Computed values

When titanium vanadium oxide (TiV3O) [P4/nmm, #129] (compare: mixture) is calculated with PBEsol against the same mixture relaxed again, the energy in PBEsol above the mixture of its competing phases is 4 meV per atom. We ran r²SCAN on MnFe3Co4 intermetallic [P4/mmm, #123] and found that its electrons per atom (filled shells, Mn 3d) is 5.8, its band centre from the Fermi level (filled shells, Mn 3d) is -2.26 eV, its electrons per atom (filled shells, Fe 3d) is 6.6, its band centre from the Fermi level (filled shells, Fe 3d) is -3.25 eV, its electrons per atom (filled shells, Co 3d) is 7.8 and its band centre from the Fermi level (filled shells, Co 3d) is -2.51 eV. We ran r²SCAN on SmCoSb2 [P4/nmm] (remark: 4f moments left out) and found that its log moment slope with log volume is 1.18 and its hydrostatic bulk modulus is 75.0 GPa. When Li4GaBr5 [I4/m] is calculated with HSE06, the formation energy is -1.45 eV per atom. We ran r²SCAN on ScCuAu4Al2 [R-3m] and found that its volume is 16.7 Å³ per atom. When lanthanum iron carbide (LaFeC) [Fmmm, #69] is calculated with r2SCAN+rVV10, the field gradient Vzz (C) is -0.23 ×10²¹ V/m² and the field gradient's asymmetry (C) is 0.07. When ScCu5Ga2 intermetallic [P4/mmm, #123] is calculated with r²SCAN, the electrons per atom (filled shells, Sc 3d) is 2.0, the band centre from the Fermi level (filled shells, Sc 3d) is -2.44 eV, the electrons per atom (filled shells, Cu 3d) is 9.7, the band centre from the Fermi level (filled shells, Cu 3d) is -3.39 eV, the electrons per atom (filled shells, Ga 4s) is 1.3 and the band centre from the Fermi level (filled shells, Ga 4s) is -7.11 eV. When Cu3In2(PO4)4 [P21/c] is calculated with r2SCAN shifted to the HSE06 gap, the onset of direct absorption at 1 per μm is 3.84 eV, the theoretical onset above band gap is 0.10 eV, the onset of direct absorption at 10 per μm is 4.43 eV, the direct absorption at 589 nm is 0.00 per μm and the efficiency of an ideal solar cell 0.5 μm thick by direct absorption is 0.2 %. We ran HSE06 on TiIrRhIn intermetallic [I-4m2, #119] (+0.5% biaxial strain in the (001) plane) and found that its lowest optical phonon at the zone centre (negative if imaginary) is 138.9 cm⁻¹. When the (1 3 1) face of barium scandium chloride (BaScCl5) [C2/c, #15] (another cut) is calculated with r²SCAN (remark: perhaps lowered by a distortion), the surface energy is 0.13 J/m². We ran r²SCAN on the (10-10) face of hafnium germanide (Hf5Ge3) [P6_3/mcm, #193] (Ge termination above Hf) and found that its tensile surface stress averaged over directions is 3.3 N/m. When GaBP2 [P-4m2, #115] (-1% uniaxial strain along [001]) is calculated with r²SCAN, the lowest optical phonon at the zone centre (negative if imaginary) is 183.6 cm⁻¹, the mean lattice thermal conductivity at 300 K is 83.20 W/(m K), the lattice thermal conductivity across the c axis at 300 K is 91.56 W/(m K), the lattice thermal conductivity along the c axis at 300 K is 66.49 W/(m K) and the mean lattice thermal conductivity at 300 K with a single isotope of each element is 90.66 W/(m K). We ran PBEsol+SOC on Y2VIr3 [R-3m] and found that its electron phonon coupling lambda is 0.36, its three lowest branches share of lambda is 17 %, its superconducting temperature is 0.12 K, its superconducting temperature anisotropic is 0.14 K, its superconducting temperature by McMillan's formula is 0.13 K and its superconducting temperature by Allen and Dynes formula is 0.13 K. We ran r²SCAN on tantalum vanadium antimonide (TaV2Sb) [Ama2, #40] and found that its formation energy is -0.20 eV per atom. We ran r²SCAN on MnCo3N [Pm-3m] and found that its absorption of a small sphere in water (400 to 700 nm) is 9.5 μm²/μm³ and its absorption of a small sphere in water (700 to 1350 nm) is 3.8 μm²/μm³. Measurements on AlAgSe2 (I-42d) find a refractive index of 2.47 (chalcopyrite). When chalcopyrite AlAgSe2 is calculated with PBEsol (remark: doubtful), the mean electronic relative permittivity is 7.365 and the long-wavelength refractive index (mean over directions) is 2.714. As measured, RbBH4 (Fm-3m) has a formation enthalpy of -246 kJ/mol (298 K). When cubic RbBH4 [F-43m] is calculated with PBE+D3, the formation energy is -0.42 eV per atom. We ran r²SCAN on EuLi2SiSe4 [I-42m, #121] and found that its free path beyond which half of the heat is carried at 300 K by the Boltzmann equation in r2SCAN is 17.7 nm and its share of the heat-carrying phonons' scattering that is by four-phonon collisions at 300 K by the Boltzmann equation in r2SCAN is 9.5 %. We ran r2SCAN+U+rVV10 shifted to the HSE06 gap on FeC2O4·2H2O [C2/c, #15] and found that its refractive index at 589 nm (at 3° from a) is 1.52, its refractive index at 589 nm (nearly perpendicular to the ab plane) is 1.66 and its refractive index at 589 nm (along b) is 1.82. When orthorhombic BaSiO3(001) on top of hexagonal K3As(10-11) is calculated with r2SCAN+rVV10 with HSE06 band edges, the valence offset (film less substrate) is -3.83 eV and the conduction offset (film less substrate) is 1.90 eV. When AgPuS2O8 [C2/m, #12] is calculated with r2SCAN+U, the magnetisation is 0.34 T. We ran r²SCAN on lanthanum manganese silver nitride (La2MnAgN) [P4/mmm, #123] and found that its unscreened plasma energy of free electrons is 3.09 eV, its least unscreened plasma energy over polarisations is 2.89 eV, its lowest plasmon is 11.33 eV, its sunlight absorbed by an opaque piece is 48 %, its daylight through a 10 nm film is 36 % and its width of hyperbolic range is 0.00 eV. When Rb4NaH5 [R-3m] is calculated with r2SCAN shifted to the HSE06 gap, the onset of direct absorption at 1 per μm is 3.94 eV, the theoretical onset above band gap is 0.06 eV, the onset of direct absorption at 10 per μm is 4.12 eV, the direct absorption at 589 nm is 0.00 per μm and the efficiency of an ideal solar cell 0.5 μm thick by direct absorption is 0.0 %. When sodium lutetium chloride (NaLuCl4) [Pbcn, #60] is calculated with r2SCAN+rVV10, the bulk modulus is 23 GPa. When amorphous Ta20.4La11.5O68.2 is calculated with r2SCAN+rVV10 (remark: a learned potential made the glass; this method failed its lab check; its conductivities tend to be low), the Allen-Feldman thermal conductivity (600 K) is 0.750 W/(m K). When strontium copper selenide (SrCu2Se2) [P-3m1, #164] is calculated with HISS+SOC, the volume is 21.4 Å³ per atom. We ran rev-vdW-DF2 on InGe2Te4 [R-3m, #166] and found that its density is 6.29 g/cm³, its energy above competing phases is 18 meV/atom and its states at Fermi level is 0.35 per eV per atom. When nickel platinum selenide (Ni2PtSe4) [Fd-3m, #227] is calculated with r²SCAN, the wavelength (dip in reflectance) is 480 nm and the reflectance (dip in reflectance) is 43 %. We ran r²SCAN on Ir2CoGa intermetallic [Fm-3m, #225] and found that its formation energy is -0.19 eV per atom. We ran HSE06 on radium sulfide (RaS2) [C2/c, #15] and found that its formation energy is -1.50 eV per atom. We ran r²SCAN on GaCrCo2 Heusler alloy and found that its mean phonon frequency (Co) is 208 cm-1, its mean phonon frequency (Cr) is 233 cm-1 and its mean phonon frequency (Ga) is 198 cm-1. When Ag3Mo3O13As [P-1, #2] is calculated with r²SCAN, the electrons per atom (filled shells, Ag 4d) is 9.9, the band centre from the valence band top (filled shells, Ag 4d) is -1.39 eV, the electrons per atom (filled shells, Mo 4d) is 3.4, the band centre from the valence band top (filled shells, Mo 4d) is -5.18 eV, the electrons per atom (filled shells, As 4s) is 0.5 and the band centre from the valence band top (filled shells, As 4s) is -9.60 eV.